We ran HSE06 on a Sn atom occupying an As lattice site in orthorhombic SiAs2 (Wyckoff site 4h, x = 0.1, y = 0.61, z = 0.5) (remark: further charges may be stable) and found that its E(0/1-) - E_VBM is 0.56 eV and its E_CBM - E(0/1-) is 0.94 eV.
We ran HSE06 on Se on N's site in amorphous Si3N4 (mean over sites) (remark: this method failed its lab check in oxides; a learned potential made the glass) and found that its E(1+/1-) - E_VBM is 2.40 eV and its E_CBM - E(1+/1-) is 1.81 eV.
We ran PBE0 on a defect pair of a Hf atom occupying an In lattice site and a F interstitial defect in indium gallium zinc oxide InGaZnO4 (space group P2/m) (ordered alloy structure) (remark: the host may rearrange around Hf_In–F_i(+1); Hf_In–F_i can rearrange into a lower defect) and found that its E(1+/0) - E_VBM is 1.13 eV.
When a Zn atom occupying a W lattice site in 2H-WSe2 (space group P63/mmc) is calculated with DD-RSH-CAM (remark: further charges may be stable), the E(1+/0) - E_VBM is 0.01 eV, the E_CBM - E(1+/0) is 1.51 eV, the E(0/1-) - E_VBM is 0.38 eV, the E_CBM - E(0/1-) is 1.14 eV, the E(1-/2-) - E_VBM is 1.20 eV and the E_CBM - E(1-/2-) is 0.32 eV.
When a Mo interstitial defect in indium arsenide InAs is calculated with r2SCAN+rVV10 with HSE06 band edges (remark: further charges may be stable), the E(3+/2+) - E_VBM is 0.09 eV, the E_CBM - E(3+/2+) is 0.34 eV, the E(2+/1+) - E_VBM is 0.36 eV and the E_CBM - E(2+/1+) is 0.07 eV.
We ran r2SCAN on C on O's site next to interstitial H in monoclinic HfO2 (space group P21/c) (remark: C_O–H_i(+5) may not be converged) and found that its E(5+/3+) - E_VBM is 1.20 eV.
When a F atom occupying an O lattice site in cristobalite-type BPO4 is calculated with r2SCAN with HSE06 band edges, the E(1+/1-) - E_VBM is 5.46 eV and the E_CBM - E(1+/1-) is 4.06 eV.
When a Li interstitial defect in amorphous SiO (atomic ratio Si:O = 33.3:66.7) (site-averaged) is calculated with HSE06 (remark: this method failed its lab check; a learned potential made the glass; HSE06 spreads holes too much in silica), the E(1+/0) - E_VBM is 6.64 eV and the E_CBM - E(1+/0) is 0.85 eV.
We ran r2SCAN with HSE06 band edges on Al on Be's site in BeSiP2 (space group I-42d) and found that its E(1+/0) - E_VBM is 1.82 eV and its E_CBM - E(1+/0) is 0.05 eV.
When a C atom occupying a Sb lattice site in magnesium tantalum iridium antimonide MgTa2Ir3Sb3 (space group Cc) (site 4a: 0.25 0.25 0.26) is calculated with DD-RSH-CAM, the E(0/1-) - E_VBM is 0.61 eV and the E_CBM - E(0/1-) is 0.77 eV.
When interstitial O in Na2BeB2O5 (space group C2/c) is calculated with r2SCAN with HSE06 band edges, the E(1+/0) - E_VBM is 0.38 eV, the E_CBM - E(1+/0) is 6.38 eV, the E(0/1-) - E_VBM is 2.99 eV, the E_CBM - E(0/1-) is 3.77 eV, the E(1-/2-) - E_VBM is 3.43 eV and the E_CBM - E(1-/2-) is 3.33 eV.
When P on Se's site in Na3SiSe4 (space group P21/c) (site 4e at 0.48 0.15 0.22) is calculated with HSE06, the E(1+/0) - E_VBM is 0.58 eV, the E_CBM - E(1+/0) is 2.15 eV, the E(0/1-) - E_VBM is 1.53 eV and the E_CBM - E(0/1-) is 1.21 eV.
When a vacant Ag site in silver scandium indium oxide Ag2ScInO4 (space group P-3m1) is calculated with r2SCAN with HSE06 band edges, the E(0/1-) - E_VBM is 0.10 eV and the E_CBM - E(0/1-) is 2.08 eV.
We ran r2SCAN with HSE06 band edges on Pd on Bi's site in BiCuPdSe3 (space group P212121) (remark: further charges may be stable) and found that its E(0/1-) - E_VBM is 0.84 eV and its E_CBM - E(0/1-) is 0.16 eV.
When a vacant Zn site in strontium zinc phosphide Sr2ZnP2 (space group Cmc21) is calculated with r2SCAN+rVV10 with HSE06 band edges, the E(2+/2-) - E_VBM is 0.19 eV and the E_CBM - E(2+/2-) is 1.35 eV.
We ran r2SCAN with HSE06 band edges on a vacant vanadium site in gallium vanadium oxide GaVO4 (space group Cmcm) (remark: further charges may be stable) and found that its E(2-/3-) - E_VBM is 4.33 eV and its E_CBM - E(2-/3-) is 0.43 eV.